Computed values

At the r2SCAN+U level, Sr3Fe2RhO9 (P4/mmm) shows an EFG Vzz (Rh) of -4.66 ×10²¹ V/m² and an asymmetry parameter of the electric field gradient at Rh of 0.00.